C24H40N2Si2 (P-1, No. 2) was studied in r2SCAN+rVV10, where its field gradient Vzz (N) equals -9.33 ×10²¹ V/m², its field gradient's asymmetry (N) equals 0.21, its quadrupole coupling size (N) equals 4.61 MHz, its highest NQR line (N) equals 3.70 MHz, its field gradient Vzz (Si) equals 1.49 ×10²¹ V/m² and its field gradient's asymmetry (Si) equals 0.43. SrAg3S3 (R-3, No. 148) was studied in r²SCAN, where its field gradient Vzz (Ag) equals 3.02 ×10²¹ V/m², its field gradient's asymmetry (Ag) equals 0.59, its field gradient Vzz (Sr) equals -0.40 ×10²¹ V/m², its field gradient's asymmetry (Sr) equals 0.00, its quadrupole coupling size (Sr) equals 2.92 MHz and its highest NQR line (Sr) equals 0.487 MHz. ScTiNb (P4/nmm) was studied in r²SCAN, where its field gradient Vzz (Sc) equals -1.22 ×10²¹ V/m², its field gradient's asymmetry (Sc) equals 0.09, its quadrupole coupling size (Sc) equals 6.49 MHz, its highest NQR line (Sc) equals 1.39 MHz, its field gradient Vzz (Ti) equals 1.64 ×10²¹ V/m² and its field gradient's asymmetry (Ti) equals 0.21. Mg2MnSbO6 (P1, No. 1) was studied in r2SCAN+U, where its field gradient Vzz (Mn) equals -4.47 ×10²¹ V/m², its field gradient's asymmetry (Mn) equals 0.16, its quadrupole coupling size (Mn) equals 35.7 MHz, its highest NQR line (Mn) equals 10.7 MHz, its field gradient Vzz (Sb) equals -10.5 ×10²¹ V/m² and its field gradient's asymmetry (Sb) equals 0.04. Rh2O3(II)-type Cr2O3 was studied in r2SCAN+U, where its field gradient Vzz (Cr) equals 1.62 ×10²¹ V/m², its field gradient's asymmetry (Cr) equals 0.85, its quadrupole coupling size (Cr) equals 5.87 MHz and its highest NQR line (Cr) equals 3.26 MHz. CaNi2Al5 (Immm, No. 71) was studied in r²SCAN, where its field gradient Vzz (Ca) equals 2.89 ×10²¹ V/m², its field gradient's asymmetry (Ca) equals 0.16, its quadrupole coupling size (Ca) equals 2.85 MHz, its highest NQR line (Ca) equals 0.609 MHz, its field gradient Vzz (Ni) equals 1.16 ×10²¹ V/m² and its field gradient's asymmetry (Ni) equals 0.04. Nb2Pd9Te (P4/mmm, No. 123) was studied in r²SCAN, where its field gradient Vzz (Nb) equals 1.17 ×10²¹ V/m², its field gradient's asymmetry (Nb) equals 0.00, its quadrupole coupling size (Nb) equals 9.02 MHz, its highest NQR line (Nb) equals 1.50 MHz, its field gradient Vzz (Te) equals 2.53 ×10²¹ V/m² and its field gradient's asymmetry (Te) equals 0.00. Within r²SCAN, VW2Al (P42/mmc, No. 131) is found to have a field gradient Vzz (V) of 2.60 ×10²¹ V/m², a field gradient's asymmetry (V) of 0.00, a quadrupole coupling size (V) of 3.27 MHz, a highest NQR line (V) of 0.701 MHz, a field gradient Vzz (W) of 9.70 ×10²¹ V/m² and a field gradient's asymmetry (W) of 0.87. Within r²SCAN, MnRh2Cu (P4/mmm) is found to have a field gradient Vzz (Mn) of -0.61 ×10²¹ V/m², a field gradient's asymmetry (Mn) of 0.00, a quadrupole coupling size (Mn) of 4.87 MHz, a highest NQR line (Mn) of 1.46 MHz, a field gradient Vzz (Rh) of -2.36 ×10²¹ V/m² and a field gradient's asymmetry (Rh) of 0.24. Within r2SCAN+rVV10, C11H16ClN5O2 (Cc, No. 9) is found to have a field gradient Vzz (Cl) of 33.5 ×10²¹ V/m², a field gradient's asymmetry (Cl) of 0.22, a quadrupole coupling size (Cl) of 66.1 MHz and a highest NQR line (Cl) of 33.3 MHz. Sr2Cu4As3P (P-4m2, No. 115) was studied in r²SCAN, where its field gradient Vzz (Sr) equals 1.12 ×10²¹ V/m², its field gradient's asymmetry (Sr) equals 0.05, its quadrupole coupling size (Sr) equals 8.24 MHz, its highest NQR line (Sr) equals 1.37 MHz, its field gradient Vzz (P) equals -8.14 ×10²¹ V/m² and its field gradient's asymmetry (P) equals 0.00. Within r²SCAN, CaLaMg4Pt2 (Amm2, No. 38) is found to have a field gradient Vzz (Ca) of 2.88 ×10²¹ V/m², a field gradient's asymmetry (Ca) of 0.95, a quadrupole coupling size (Ca) of 2.84 MHz, a highest NQR line (Ca) of 0.549 MHz, a field gradient Vzz (La) of 7.71 ×10²¹ V/m² and a field gradient's asymmetry (La) of 0.36. Within r2SCAN+rVV10, KLaPo2 (R-3m, No. 166) is found to have a field gradient Vzz (K) of -0.52 ×10²¹ V/m², a field gradient's asymmetry (K) of 0.00, a quadrupole coupling size (K) of 0.756 MHz, a highest NQR line (K) of 0.378 MHz, a field gradient Vzz (La) of 1.09 ×10²¹ V/m² and a field gradient's asymmetry (La) of 0.00. Tl2PtAs2S6 (P-3, No. 147) was studied in r2SCAN+rVV10, where its field gradient Vzz (S) equals -17.7 ×10²¹ V/m², its field gradient's asymmetry (S) equals 0.63, its quadrupole coupling size (S) equals 29.7 MHz and its highest NQR line (S) equals 15.8 MHz. Within r²SCAN, Ca2Pt3AgZn4 (P-4m2, No. 115) is found to have a field gradient Vzz (Ca) of 1.98 ×10²¹ V/m², a field gradient's asymmetry (Ca) of 0.20, a quadrupole coupling size (Ca) of 1.95 MHz, a highest NQR line (Ca) of 0.417 MHz, a field gradient Vzz (Ag) of 10.4 ×10²¹ V/m² and a field gradient's asymmetry (Ag) of 0.00. TlMgRu2O8 (C2/m, No. 12) was studied in r²SCAN, where its field gradient Vzz (Ru) equals -2.14 ×10²¹ V/m², its field gradient's asymmetry (Ru) equals 0.85, its quadrupole coupling size (Ru) equals 23.8 MHz and its highest NQR line (Ru) equals 6.46 MHz. Within r2SCAN+U, KCuP3O9 (P1, No. 1) is found to have a field gradient Vzz (K) of -2.86 ×10²¹ V/m², a field gradient's asymmetry (K) of 0.44, a quadrupole coupling size (K) of 4.16 MHz, a highest NQR line (K) of 2.15 MHz, a field gradient Vzz (Cu) of 28.5 ×10²¹ V/m² and a field gradient's asymmetry (Cu) of 0.02. CoNb2(P2O7)3 (P21/c) was studied in r2SCAN+U, where its field gradient Vzz (Co) equals 9.62 ×10²¹ V/m², its field gradient's asymmetry (Co) equals 0.16, its quadrupole coupling size (Co) equals 97.7 MHz, its highest NQR line (Co) equals 20.9 MHz, its field gradient Vzz (Nb) equals -2.28 ×10²¹ V/m² and its field gradient's asymmetry (Nb) equals 0.82. Within r2SCAN+U+rVV10, RbKV2Cl8 (R-3, No. 148) is found to have a field gradient Vzz (Rb) of -2.89 ×10²¹ V/m², a field gradient's asymmetry (Rb) of 0.00, a quadrupole coupling size (Rb) of 9.33 MHz, a highest NQR line (Rb) of 4.66 MHz, a field gradient Vzz (K) of 0.174 ×10²¹ V/m² and a field gradient's asymmetry (K) of 0.00. ThPtSi (I41md, No. 109) was studied in r²SCAN, where its field gradient Vzz (Th) equals -8.13 ×10²¹ V/m², its field gradient's asymmetry (Th) equals 0.45, its quadrupole coupling size (Th) equals 611 MHz, its highest NQR line (Th) equals 177 MHz, its field gradient Vzz (Si) equals 0.80 ×10²¹ V/m² and its field gradient's asymmetry (Si) equals 0.76. Within r²SCAN, Zn2GaSiAs4 (I-42m) is found to have a field gradient Vzz (Zn) of -2.70 ×10²¹ V/m², a field gradient's asymmetry (Zn) of 0.00, a quadrupole coupling size (Zn) of 7.97 MHz, a highest NQR line (Zn) of 2.39 MHz, a field gradient Vzz (Ga) of 0.40 ×10²¹ V/m² and a field gradient's asymmetry (Ga) of 0.00. ScAu2Al4 (Pnma, No. 62) was studied in r²SCAN, where its field gradient Vzz (Sc) equals 2.55 ×10²¹ V/m², its field gradient's asymmetry (Sc) equals 0.14, its quadrupole coupling size (Sc) equals 13.6 MHz and its highest NQR line (Sc) equals 2.90 MHz. Within r2SCAN+U, KMnCl3 (P4/mbm, No. 127) is found to have a field gradient Vzz (K) of 1.53 ×10²¹ V/m², a field gradient's asymmetry (K) of 0.44, a quadrupole coupling size (K) of 2.23 MHz, a highest NQR line (K) of 1.15 MHz, a field gradient Vzz (Mn) of 1.01 ×10²¹ V/m² and a field gradient's asymmetry (Mn) of 0.00. Ca3In12Sn (P4/mmm, No. 123) was studied in r²SCAN, where its field gradient Vzz (Sn) equals 5.81 ×10²¹ V/m² and its field gradient's asymmetry (Sn) equals 0.00. Within r2SCAN+rVV10, CsLu3Cu2Te6 (C2/m, No. 12) is found to have a field gradient Vzz (Cs) of 6.76 ×10²¹ V/m², a field gradient's asymmetry (Cs) of 0.73, a quadrupole coupling size (Cs) of 0.561 MHz, a highest NQR line (Cs) of 0.113 MHz, a field gradient Vzz (Cu) of 1.19 ×10²¹ V/m² and a field gradient's asymmetry (Cu) of 0.69. Ti4Ru5Zn (P4/mmm, No. 123) was studied in r²SCAN, where its field gradient Vzz (Zn) equals -0.78 ×10²¹ V/m², its field gradient's asymmetry (Zn) equals 0.00, its quadrupole coupling size (Zn) equals 2.29 MHz and its highest NQR line (Zn) equals 0.686 MHz. La2CuGe3 (P-6m2, No. 187) was studied in r²SCAN, where its field gradient Vzz (Cu) equals 6.39 ×10²¹ V/m², its field gradient's asymmetry (Cu) equals 0.00, its quadrupole coupling size (Cu) equals 34.0 MHz and its highest NQR line (Cu) equals 17.0 MHz. Within r²SCAN, Sr2MnRh4Ge3 (P-4m2, No. 115) is found to have a field gradient Vzz (Sr) of 0.93 ×10²¹ V/m², a field gradient's asymmetry (Sr) of 0.81, a quadrupole coupling size (Sr) of 6.88 MHz, a highest NQR line (Sr) of 1.08 MHz, a field gradient Vzz (Mn) of 2.04 ×10²¹ V/m² and a field gradient's asymmetry (Mn) of 0.00. Within r²SCAN, La2IrGa12 (P4/nbm, No. 125) is found to have a field gradient Vzz (La) of 2.39 ×10²¹ V/m², a field gradient's asymmetry (La) of 0.58, a quadrupole coupling size (La) of 11.9 MHz and a highest NQR line (La) of 2.46 MHz. SrHfSb2 (R-3m, No. 166) was studied in r2SCAN+rVV10, where its field gradient Vzz (Sr) equals -0.15 ×10²¹ V/m², its field gradient's asymmetry (Sr) equals 0.00, its quadrupole coupling size (Sr) equals 1.12 MHz, its highest NQR line (Sr) equals 0.186 MHz, its field gradient Vzz (Hf) equals -5.89 ×10²¹ V/m² and its field gradient's asymmetry (Hf) equals 0.00. Within r²SCAN, Rb2PdF6 (Fm-3m, No. 225) is found to have a field gradient Vzz (Rb) of 0.00 ×10²¹ V/m², a field gradient Vzz (Pd) of 0.00 ×10²¹ V/m², a field gradient Vzz (F) of 21.0 ×10²¹ V/m² and a field gradient's asymmetry (F) of 0.00. NaPt2Ga2 (P4/mbm) was studied in r²SCAN, where its field gradient Vzz (Na) equals 1.97 ×10²¹ V/m², its field gradient's asymmetry (Na) equals 0.00, its quadrupole coupling size (Na) equals 4.96 MHz, its highest NQR line (Na) equals 2.48 MHz, its field gradient Vzz (Ga) equals -3.74 ×10²¹ V/m² and its field gradient's asymmetry (Ga) equals 0.04.